Computed values

| Compound | Space group | Method | Net magnetic moment per formula unit [μB] |
|---|---|---|---|
| MnCoCr4O8 | F-43m | r²SCAN | 4.00 |
| Mo6HTe8 | R-3 | r²SCAN | 0.00 |
| Ti5Co6Zn | Immm | GGA-PBEsol | 3.30 |
| HfSi2As2S2 | P-3m1 | r2SCAN+D4 | 0.00 |